DFT results

When Pb2SSe in P4/mmm is calculated with PET-OMat-S (machine-learned potential), the conventional cell volume is 114.4 Å³, the number of formula units Z is 1 and the volume per atom is 28.61 Å³.
When TaTi2Mo13 in P4/mmm is calculated with HSE06, the cell volume (Z = 1) is 248.2 Å³.